Simulation summary

We ran vdW-DF2 on HfZrGa₂ [P2₁/c] (remark: doubtful: it includes the strain energy of another functional's geometry) and found that its energy difference ΔE with respect to the I4̄m2 ordered configuration is -1.941 meV atom⁻¹.